Computed values

BaLu2S4 in Pnma by r²SCAN => C11 113 GPa, C12 35.4 GPa, C13 43.4 GPa, C22 128 GPa, C23 48.4 GPa, C33 122 GPa
SnPtGdLi in F-43m, #216 by r²SCAN => bulk-to-shear modulus ratio 1.91, longitudinal wave velocity 4.04 km/s, S-wave velocity VS 2.24 km/s, mean sound velocity vm 2.50 km/s, Debye temperature 278 K, κ_min 0.66 W m-1 K-1
RbVO2(SeO4)·3H2O in P21, #4, holes in the valence band by r²SCAN + spin-orbit coupling (remark: The holes are so heavy that they may hop rather than move in bands, which the calculation assumes) => absolute Seebeck coefficient S(T = 600 K) at doping level N = 1e+18 cm⁻³ 786 μV K⁻¹, absolute Seebeck coefficient S(T = 600 K) at doping level N = 1e+19 cm⁻³ 588 μV K⁻¹, absolute Seebeck coefficient S(T = 600 K) at doping level N = 1e+20 cm⁻³ 389 μV K⁻¹, absolute Seebeck coefficient S(T = 600 K) at doping level N = 1e+21 cm⁻³ 184 μV K⁻¹
Au4YSb in F-43m, #216 by r²SCAN => number of electrons in occupied 5p states per Sb atom 3.7, EF-referenced center of mass of the occupied Sb 5p partial DOS -3.03 eV
Rb2AuBr in R-3m, on the lattice of Rb2AuCl by r²SCAN => ε(0) 4.9
ordered Ga0.25Al0.75 in Pmmm, #47 by r²SCAN => ρ × λ (worst axis) 5.73 ×10⁻¹⁶ Ω m²
In2CuAsTe2 in I-4m2, #119 by HSE06 + spin-orbit coupling => electrical conductivity per relaxation time σ/τ of the undoped material at 600 K 0.033 ×10¹⁸ per Ω m s, electrical conductivity per relaxation time σ/τ of the undoped material at 900 K 0.24 ×10¹⁸ per Ω m s
K5NbO5 in C2/c by r²SCAN => average volume per atom 18.5 Å³ per atom
Zn3Pt4Y2 in Cmce, #64 by r²SCAN => calculated band gap with SOC 0.00 eV
Ti3O in Cmmm by r²SCAN => density of states N(E) averaged over approximately EF ± 0.2 eV 0.493 states/eV per atom, avg. Fermi velocity vF 3.345 10⁵ m/s, orientationally averaged unscreened plasma frequency 3.679 eV, product of resistivity and electron mean free path, averaged over directions 14.23 10⁻¹⁶ Ω m²
Cu2AsO4Cl in P21/m, #11 by HSE06 => high-frequency dielectric constant 3.63, optical refractive index 1.90, linear birefringence 0.078, electronic zero-frequency reflectivity R(0) 0.097, electronic part of the polarisability (αel) 12.5 Å³ per formula unit
Ti3GaN4 in Pm-3m, #221 by r²SCAN => K0 268 GPa
Au6PtPd5 in Immm, #71 by r²SCAN => average interband ε₂ between 800 and 2500 nm 28
AuCu2Sc in Pmmn, #59 by r²SCAN => unscreened plasma frequency 4.56 eV, root-mean-square Fermi velocity 5.33 ×10⁵ m/s, ρλ 13.6 ×10⁻¹⁶ Ω m², lowest plasma frequency ωp 3.96 eV, ωp,max 4.88 eV, ρ × λ (best axis) 11.5 ×10⁻¹⁶ Ω m²
PtTbC2 in Amm2, #38 by PBEsol => density of states N(E) averaged over approximately EF ± 0.2 eV 1.904 states/eV per atom, avg. Fermi velocity vF 0.689 10⁵ m/s, electron spin polarization in an energy window around EF -89.99 %, largest atomic spin magnetic moment 5.740 Bohr magnetons
YLa2 in Immm, #71 by r²SCAN => E_coh 3.96 eV atom⁻¹, density ρ 5.70 g/cm³
Au2KFr in Amm2, #38 by r²SCAN => formation energy from the elements -0.30 eV atom⁻¹
Lu3Si5/ZnTe(110) by r²SCAN => interface energy -0.21 J m⁻²
(11-20) Co3MnGe2 surface in P-3m1, #164 by r²SCAN => E_vac − EF 4.50 eV
InScS3 in P2/m, #10 by HSE06 => electron effective mass m* 0.44 mₑ
Au3AgMg2 in C2/m, #12 by r²SCAN => ε″ (interband, 0.5 eV) 80, ε″ (interband, 0.75 eV) 60, ε″ (interband, 1 eV) 47, ε″ (interband, 1.25 eV) 29, ε″ (interband, 1.5 eV) 23, ε″ (interband, 2 eV) 12
Co4Hf4Si7 in I4/mmm, #139 by r²SCAN => bare conduction-electron plasma energy Ep 2.19 eV, lowest of the three principal unscreened plasma energies 1.72 eV, percentage of solar radiation absorbed by an opaque slab 48 %, fraction of daylight transmitted by a 10-nm-thick film 29 %, average interband ε₂ between 800 and 2500 nm 38
ordered In0.5Ga0.5As in Pmm2, #25 by PBEsol => density of states N(E) averaged over approximately EF ± 0.2 eV 0.362 states/eV per atom
Cr4O(PO4)2 in P21/c by r²SCAN+U => hole eff. mass (13° from [10−1]) 22 mₑ, hole eff. mass (10° from [101]) 47 mₑ